Computed values

Within r²SCAN+rVV10, NpOCl3 (No. 136) is found to have a mean Bader basin volume V_Bader of Np of 16.7 Å3, a mean Bader basin volume V_Bader of O of 15.9 Å3 and a mean Bader basin volume V_Bader of Cl of 31.7 Å3. FeIn2PuO8 (Cmmm) was studied in r²SCAN+U, where its max. phonon frequency equals 729 cm^-1, its average phonon frequency ⟨ω⟩ equals 326 cm^-1, its Debye temperature from the mean lattice vibrational frequency equals 626 K, its widest gap in the phonon density of states equals 0 cm^-1, its zero-point energy equals 60.7 meV/atom and its mass-specific isochoric heat capacity at 298 K equals 0.361 J g⁻¹ K⁻¹. Within r²SCAN, against HSE06's band edges, interstitial Fe in Al2Si2O7 (C2/c) is found to have a donor CTL below the CB minimum of 1.29 eV, an E_A − E_V of 5.89 eV and a trap depth of the deepest defect level, relative to the nearest band edge of 3.44 eV. Within DFT-PBEsol, Sc2NiAl (P4/mmm) is found to have an average DOS within approximately ±0.2 eV of the Fermi level of 0.604 states/eV per atom, a mean carrier speed at the Fermi energy of 3.218 10⁵ m/s, a G_H of 45.25 GPa, a Hill-averaged Young's modulus of 117.2 GPa, an elastic modulus C11 of 151.3 GPa and an elastic modulus C12 of 66.86 GPa. orthorhombic Ba2SiP4 was studied in r²SCAN+rVV10 shifted to the HSE06 gap, where its calculated absorption edge offset above E_g equals 0.23 eV, its direct absorption onset at α = 10 μm⁻¹ equals 2.28 eV, its α_dir(589 nm) equals 4.1 per μm and its ideal solar cell efficiency for a 0.5 μm thick absorber with direct absorption only equals 20.3 %. Within DFT-PBEsol, LiCa2Y3S6 (No. 12) is found to have an average DOS within approximately ±0.4 eV of the Fermi level of 0.288 states/eV per atom, a G_H of 46.49 GPa, a Hill-averaged Young's modulus of 114.7 GPa, an ω_max(Γ) of the simulation cell of 297.7 cm^-1, an E_mix (ref. CaYS2 and LiYS2, both R-3m) of -6.002 meV/atom and a Voigt-Reuss-Hill Poisson ratio ν_VRH of 0.233. Within DFT-r2SCAN, the (110) cubic thorium(IV) oxide surface (terminated by ThO2 over ThO2) is found to have a calculated energy gap at the surface of 3.70 eV. Within r²SCAN+rVV10, Ba4Si2Te5Se3 (P1) is found to have a m* of holes at 6° from the normal to (100) of 0.31 m_0, a hole effective mass m_h* at 15° to the [01−1] axis of 1.8 m_0 and a hole effective mass m_h* at 2° to the [011] axis of 2.2 m_0.